formula  space group  theory  real part of the relative permittivity at 633 nm  optical dielectric constant (imaginary part, 633 nm)
Tl2Cu3Br8  C2/m, monoclinic  r2SCAN+U+rVV10  -0.04  3.9
SnNb6S8  P-3, trigonal  DFT-r2SCAN  8.4  17
Ba3Au4Zn2Al2  P-3m1, trigonal  DFT-r2SCAN  -6.8  13
BaNiRhSb2  I-4m2, tetragonal  DFT-r2SCAN  -0.59  9.8